DFT results

r2SCAN + SOC gives holes in Li3TaO4 (P2/c) a max. power factor/τ (T = 300 K) of 16 ×10¹⁰ W/(m K² s), a max. power factor/τ (T = 600 K) of 28 ×10¹⁰ W/(m K² s) and a max. power factor/τ (T = 900 K) of 32 ×10¹⁰ W/(m K² s).

r²SCAN gives trigonal MgCd3S3Se (P3m1) (-2.4% isotropic strain within the (0001) plane) a wavenumber of the lowest-lying optical phonon at the Brillouin zone centre (negative if imaginary) of 30.16 cm⁻¹, a mean high-frequency relative permittivity of 5.167 and a n_avg (long-wavelength limit, mean over directions) of 2.273.